* Br6HgPtTl2 [Fm-3m]: r²SCAN+rVV10 hull distance 104 meV per atom, atomization energy per atom 2.62 eV atom⁻¹, DOS at EF 0.08 per eV per atom, unrenormalised electronic heat capacity coefficient 1.9 mJ/(mol K²), crystallographic density Dx 6.95 g/cm^3, SOC-corrected formation energy -0.523 eV atom⁻¹
* Y5Mg [C2/m]: r2SCAN hull distance 66 meV per atom, atomization energy per atom 3.69 eV atom⁻¹, DOS at EF 1.37 per eV per atom, unrenormalised electronic heat capacity coefficient 19.38 mJ/(mol K²), crystallographic density Dx 4.12 g/cm^3